Ag3Sn2Si3P6 (I-43m), temperature: 300; Boltzmann equation in r2SCAN+rVV10; mean relative phonon linewidth at 300 K (dispersion-corrected r2SCAN): 1.9 %